First-principles data

At the GGA-PBE level, SnCoAu<sub>2</sub> (P-6m2, no. 187) (remark: not the ground state) shows a unit cell volume (Z = 1) of 81.43 Å³.
According to optB88-vdW, WSTe (R3m, no. 160) has a cell volume (hexagonal axes, 9 atoms) of 198.9 Å³.
At the r²SCAN level, Mo<sub>2</sub>H<sub>3</sub> (P-4m2, no. 115) shows a volume of the unit cell (5 atoms) of 40.10 Å³ and a volume per atom of 8.020 Å³.
At the MEAM (force field) level, Cu<sub>2</sub>Pt<sub>3</sub> (R-3m, no. 166) shows a conventional cell volume (hexagonal axes) of 211.1 Å³, a number of atoms in the cell of 15 and a volume per atom of 14.07 Å³.